* AcTlTe₂ [R3̄m, #166]: HSEsol total moment μ_tot 0.00 μB per formula unit
* VCoCa₃O₆ [C2/c, #15]: PBE+U (remark: another spin order may be lower) magnetic moment 4.00 μB per formula unit
* Mn₂SrF₈ [I422, #97]: r2SCAN net moment 0.00 μB/formula unit
* UIrSn [P-62m]: r2SCAN net moment m per formula unit 0.00 μ_B
* CrCs₂O₄ [P3̄m1, #164]: PBE total magnetic moment 0.00 μB per formula unit
* Sr2CuPdCl8 [Fmmm]: LDA (remark: not the ground state) magnetic moment per formula unit 0.00 μB
* GaNi₄Sc₂Ge₃ [P4̄m2, #115]: r2SCAN magnetic moment 0.8 μB per formula unit
* AgTbAs₂ [P4/nmm, #129]: r²SCAN+rVV10 (remark: 4f moments left out) total moment μ_tot 0.00 μB per formula unit
* delafossite AgScO2 [R-3m]: r2SCAN net moment per formula unit 0.00 μB
* PdSrTeO₆ [P312, #149]: r2SCAN net magnetic moment 0.00 μB per formula unit
* Ga₃Fe₂ [P3̄m1, #164]: r2SCAN (remark: the magnetic order is undecided) magnetic moment per formula unit 0.00 μB
* AlBeLi₂NaS₄ [Cc, #9]: r²SCANh net magnetic moment 0.00 μB per formula unit